r²SCAN run on NbSn2Na3N4 (space group No. 194) finished: density = 5.06 g/cm3, atomization energy per atom = 3.99 eV per atom
r²SCAN run on KNaLi4O3 (space group I4mm) finished: density = 2.40 g/cm3, energy relative to competing phases = 39 meV per atom, atomization energy per atom = 3.57 eV per atom